formula	space group	functional	result
bcc Na(110) on top of tetragonal W₅Si₃(101), lattice match 3	-	r²SCAN+rVV10	work of interfacial separation 1.48 J m⁻²; shortest interfacial contact distance 2.93 Å; work function of the film minus that of the substrate -1.90 eV
Ni3MnSc4O12	P-1	r²SCAN+U	rigidity modulus 84 GPa; elastic modulus 222 GPa
RbDyMo₂O₈	No. 164	r²SCAN	electron effective mass for density of states calculations 2.8 m_0; effective density of states at the conduction band edge at 300 K 1.2e+20 cm^-3; spacing of the two lowest CBs 0.00 eV; hole effective mass mp* 3.9 m_0; hole DOS effective mass 11 m_0; effective density of states in the valence band at 300 K 8.6e+20 cm^-3
Ti2Ge	P-62m	r²SCAN	V/N 16.2 Å³/atom